First-principles data

Q: What does r2SCANh give for CuGaCl$_4$ (I$\bar{4}$, #82)?
A: The volume of the unit cell is 300.1 Å³, the number of formula units Z is 2 and the volume per atom is 25.01 Å³.

Task: estimate the r2SCAN+rVV10+SOC result for Zr2WMo3 (R-3m).
Answer: volume of the unit cell (hexagonal axes) 326.9 Å³ and number of formula units Z 3

Q: What does GGA-PBEsol give for AcBiTe (I4/mmm, #139)?
A: The volume of the unit cell (12 atoms) is 408.2 Å³.

Q: What does r²SCAN give for Ta$_2$V$_6$Ru$_{16}$ZnGe$_7$ (Fm$\bar{3}$m, #225)?
A: The volume of the unit cell (Z = 4) is 1752 Å³.

Q: What does GGA-PBEsol give for Ti$_2$Cd (I4/mmm, #139)?
A: The volume of the unit cell (6 atoms) is 105.5 Å³.

Q: What does r²SCAN give for Ti4InSnN2 (P-6m2)?
A: The volume of the unit cell (8 atoms) is 114.4 Å³ and the volume per atom is 14.30 Å³.

Task: estimate the r²SCAN result for Ca2CrNbO6 (C2/m).
Answer: volume of the unit cell 231.4 Å³ and number of atoms in the cell 20

Task: estimate the GGA-PBEsol result for NaCuIn$_2$Se$_4$ (Fmm2, #42).
Answer: volume of the unit cell 858.8 Å³ and number of atoms in the cell 32

Q: What does r²SCAN give for AuCuHgSnS$_4$ (I$\bar{4}$, #82)?
A: The volume of the unit cell is 363.6 Å³ and the number of formula units Z is 2.

Q: What does GGA-PBE give for Ta$_2$AsP (Imm2, #44)?
A: The volume of the unit cell is 134.2 Å³, the number of atoms in the cell is 8 and the volume per atom is 16.77 Å³.

Task: estimate the PET-OMat-S (machine-learned potential) result for Sc$_2$Nb$_2$O$_7$ (C2/m, #12).
Answer: volume of the unit cell (Z = 2) 312.6 Å³

Task: estimate the GGA-PBE result for GeIn$_2$S$_2$Te$_2$ (Imm2, #44).
Answer: volume of the unit cell (Z = 2) 417.5 Å³

Q: What does r²SCAN give for Sr$_3$Ge$_2$N$_2$ (P2$_1$/m, #11)?
A: The volume of the unit cell (14 atoms) is 312.8 Å³.

Task: estimate the r2SCAN+D3(BJ) result for Mo$_5$Se$_8$Te$_2$ (Cm, #8).
Answer: volume of the unit cell (30 atoms) 647.3 Å³ and volume per atom 21.58 Å³

Q: What does rev-vdW-DF2 give for KZrO3 (C2/m)?
A: The volume of the unit cell (Z = 4) is 290.5 Å³.

Task: estimate the HSE result for Na3LiGa4Si8O24 (P2).
Answer: volume of the unit cell 418.4 Å³, number of formula units Z 1 and volume per atom 10.46 Å³

Q: What does PET-MAD-S 1.6+D3(BJ) (machine-learned potential) give for SnSe$_2$ (I$\bar{4}$2d, #122) (remark: doubtful: it relaxed to a cell whose proportions differ from the given one's by over 8%)?
A: The volume of the unit cell (Z = 4) is 360.1 Å³ and the volume per atom is 30.01 Å³.

Task: estimate the MACE-MPA-0 (machine-learned potential) result for hexagonal CdTe.
Answer: volume of the unit cell 147.4 Å³ and number of atoms in the cell 4

Q: What does MACE-MPA-0 (machine-learned potential) give for NaCl-type CdS?
A: The volume of the unit cell (Z = 4) is 166.9 Å³.

Q: What does HSE give for CdPbO$_3$ (R$\bar{3}$, #148)?
A: The volume of the unit cell (hexagonal axes) is 420.2 Å³ and the number of formula units Z is 6.

Q: What does LAK give for cubic antiperovskite Ca$_3$GeO (Pm$\bar{3}$m, #221)?
A: The volume of the unit cell (5 atoms) is 107.0 Å³.

Q: What does r²SCAN give for CoV$_2$O$_4$ (Fd$\bar{3}$m, #227)?
A: The volume of the unit cell (56 atoms) is 581.3 Å³ and the volume per atom is 10.38 Å³.

Q: What does r2SCAN+rVV10 give for ScInSe$_3$ (I4$_1$/amd, #141)?
A: The volume of the unit cell is 2112 Å³, the number of atoms in the cell is 80 and the volume per atom is 26.40 Å³.

Q: What does r²SCAN give for TlY$_2$F$_7$ (Pmmn, #59)?
A: The volume of the unit cell is 340.0 Å³ and the number of formula units Z is 2.

Task: estimate the r2SCAN+D4 result for Lu$_2$C (P$\bar{3}$m1, #164).
Answer: volume of the unit cell (Z = 1) 61.83 Å³

Q: What does SevenNet-l3i5 (machine-learned potential) give for SrCaSn2O6 (P4/mmm)?
A: The volume of the unit cell is 136.7 Å³ and the number of atoms in the cell is 10.

Q: What does SevenNet-0 (machine-learned potential) give for SnSi$_2$GeO$_8$ (Pm, #6)?
A: The volume of the unit cell (12 atoms) is 114.4 Å³.

Q: What does r2SCAN+rVV10 give for Ca2ICl3 (C2/m)?
A: The volume of the unit cell (24 atoms) is 746.4 Å³.

Q: What does GFN1-xTB (tight binding) give for AlGaAs$_2$ (Cm, #8)?
A: The volume of the unit cell (16 atoms) is 364.9 Å³ and the volume per atom is 22.81 Å³.

Q: What does DFT-LDA give for ZnGeN2 (R-3m)?
A: The volume of the unit cell (hexagonal axes) is 111.3 Å³ and the number of atoms in the cell is 12.

Q: What does DFT-LDA give for zinc-blende MgTe?
A: The volume of the unit cell is 258.3 Å³ and the number of atoms in the cell is 8.

Task: estimate the r²SCAN result for IrIn$_6$Ge$_2$ (P$\bar{6}$2m, #189).
Answer: volume of the unit cell 198.9 Å³, number of atoms in the cell 9 and volume per atom 22.10 Å³